Simulation summary

Formula	Space group	Method	Effective density of states in the valence band at room temperature [cm⁻³]	Splitting between the top valence band and the next same-spin band [eV]	Energy offset to the valence-band maximum of the other spin channel [eV]
GdBiF6	Amm2	r2SCAN	2.2e+20	0.83	0.03
Tl$_{2}$AgCo$_{3}$F$_{12}$	R$\bar{3}$m, no. 166	r2SCAN+U	8.7e+20	0.00	0.04
CaNiCoO(PO$_{4}$)$_{2}$	Pm, no. 6	r2SCAN+U	2.4e+20	0.16	0.20
KLiWBr$_{6}$	P$\bar{3}$1c, no. 163	r2SCAN+U+rVV10	1.5e+20	0.00	0.70
PbFe3(CO3)4	C2	r2SCAN+U	6.5e+20	0.10	0.17
NiMn$_{3}$O$_{8}$	R$\bar{3}$m, no. 166	r2SCAN+U+rVV10	1.4e+21	0.15	0.16
RbGd(SeO$_{4}$)$_{2}$	C2/m, no. 12	r2SCAN	8.6e+20	0.00	0.02
V$_{2}$OF$_{5}$	Pc, no. 7	r2SCAN+U	5.9e+20	0.00	2.78
C10H32CoN6O16S2	P-1	r2SCAN+U+rVV10	6.3e+20	0.23	0.58
Cs$_{2}$InPu$_{3}$O$_{12}$	R$\bar{3}$m, no. 166	r2SCAN	3.5e+20	0.02	0.78
NaUBrCl$_{4}$	C2/m, no. 12	r2SCAN+U	9e+20	0.02	1.08
RbPbVBr6	C2	r2SCAN+U+rVV10	1e+20	0.37	0.39
Rb$_{2}$AgGdF$_{6}$	Fm$\bar{3}$m, no. 225	r2SCAN	1.1e+21	0.00	0.05
CrRuF$_{6}$	R$\bar{3}$, no. 148	r2SCAN+U	1.1e+21	0.00	0.45
Ca$_{2}$Gd$_{2}$NiMnO$_{8}$	Cm, no. 8	r2SCAN+U	4.1e+19	0.04	0.64